First-principles data

Crystal, Symmetry, Case, Method, Remark, Result
TiSHCl, R3m, -, mTASK, -, harmonic average of the effective mass of holes over crystal directions 1.057 m_e
NiAs-type SnPt, P6_3/mmc, "(11-20) biaxial strain, ε = +1.6%", PET-OMAD-S (machine-learned potential), -, minimum optical phonon frequency ω_min at the Γ point (imaginary modes negative) 76.53 cm⁻¹
Ruddlesden–Popper Al2Nd2SrO7, -, -, "HSE06 with spin-orbit coupling where it matters, at 300 K", without spin-orbit coupling, HSE06 electron DOS mass 0.58 m_e
ZrTa6C3S6, C2/m, -, r²SCAN, -, N(EF) 0.33 per eV per atom